First-principles data

With r2SCAN, we obtain for AgZrSnS4 [Imma] an electron occupation of the 3p subshell per sulfur atom of 4.7 and a S 3p-band center vs. EF (occupied states) of -3.55 eV.

Calculations on YFeRh4Ga2 [P4/mmm] with r2SCAN yield an electron occupation of the 4s subshell per gallium atom of 1.1, a Ga 4s-band center vs. EF (occupied states) of -7.31 eV, an electron occupation of the 4p subshell per gallium atom of 2.2 and a Ga 4p-band center vs. EF (occupied states) of -3.67 eV.

Calculations on Ni5RhTe12 [#12] with r2SCAN+rVV10 yield an electron occupation of the 3d subshell per nickel atom of 8.8, a Ni 3d-band center vs. EF (occupied states) of -2.65 eV, an electron occupation of the 4d subshell per rhodium atom of 8.3, a Rh 4d-band center vs. EF (occupied states) of -2.87 eV, an electron occupation of the 5s subshell per tellurium atom of 1.9 and a Te 5s-band center vs. EF (occupied states) of -11.75 eV.

With r2SCAN, we obtain for copper metaborate CuB2O4 an electron occupation of the 3d subshell per copper atom of 9.2, an occupied Cu 3d band center relative to the valence band maximum of -2.12 eV, an electron occupation of the 2p subshell per boron atom of 1.0, an occupied B 2p band center relative to the valence band maximum of -6.40 eV, an electron occupation of the 2p subshell per oxygen atom of 5.0 and an occupied O 2p band center relative to the valence band maximum of -4.20 eV.

With r2SCAN+rVV10, we obtain for Sr5As3F [#140] an electron occupation of the 4s subshell per arsenic atom of 1.8, an occupied As 4s band center relative to the valence band maximum of -9.47 eV, an electron occupation of the 4p subshell per arsenic atom of 4.9, an occupied As 4p band center relative to the valence band maximum of -1.44 eV, an electron occupation of the 2p subshell per fluorine atom of 5.7 and an occupied F 2p band center relative to the valence band maximum of -7.22 eV.

With r2SCAN, we obtain for YRh2Ga2 [#129] an electron occupation of the 4p subshell per gallium atom of 2.1 and a Ga 4p-band center vs. EF (occupied states) of -3.17 eV.

With r2SCAN, we obtain for CuCrTiSe4 [#74] an electron occupation of the 4p subshell per selenium atom of 4.7 and a Se 4p-band center vs. EF (occupied states) of -3.48 eV.

With r2SCAN+rVV10, we obtain for FrYSe4 [P4/nbm] an electron occupation of the 4d subshell per yttrium atom of 1.8, an electron occupation of the 4p subshell per selenium atom of 4.5 and an occupied Se 4p band center relative to the valence band maximum of -3.19 eV.

With r2SCAN+rVV10, we obtain for PaSe2BrCl [#2] an electron occupation of the 6d subshell per protactinium atom of 2.4, an electron occupation of the 5f subshell per protactinium atom of 1.8, an occupied Pa 5f band center relative to the valence band maximum of -1.52 eV, an electron occupation of the 4p subshell per selenium atom of 4.1, an occupied Se 4p band center relative to the valence band maximum of -3.54 eV and an electron occupation of the 4p subshell per bromine atom of 5.2.

Calculations on Lu2Hf2O7 [#12] with r2SCAN yield an electron occupation of the 5d subshell per lutetium atom of 1.2, an occupied Lu 5d band center relative to the valence band maximum of -2.37 eV, an electron occupation of the 4f subshell per lutetium atom of 14, an occupied Lu 4f band center relative to the valence band maximum of -1.47 eV, an electron occupation of the 5d subshell per hafnium atom of 1.8 and an occupied Hf 5d band center relative to the valence band maximum of -2.59 eV.

Calculations on CsGaBr3 [#14] with r2SCAN+rVV10 yield an electron occupation of the 5p subshell per cesium atom of 6.0, an occupied Cs 5p band center relative to the valence band maximum of -7.29 eV, an electron occupation of the 4s subshell per gallium atom of 1.1, an occupied Ga 4s band center relative to the valence band maximum of -6.16 eV, an electron occupation of the 4p subshell per gallium atom of 1.7 and an electron occupation of the 4p subshell per bromine atom of 5.4.

Calculations on Sc2Pd4Au3 [#12] with r2SCAN yield an electron occupation of the 3d subshell per scandium atom of 1.7, a Sc 3d-band center vs. EF (occupied states) of -2.82 eV, an electron occupation of the 4d subshell per palladium atom of 9.4, a Pd 4d-band center vs. EF (occupied states) of -2.81 eV, an electron occupation of the 5d subshell per gold atom of 9.7 and an Au 5d-band center vs. EF (occupied states) of -4.77 eV.